Q: What does DFT-r2SCAN give for the 99Ru Mössbauer effect in Ru<sub>4</sub>BiCa<sub>3</sub>O<sub>14</sub> [R-3m]?
A: The mean isomer shift δ with respect to metallic ruthenium is -0.07 mm/s.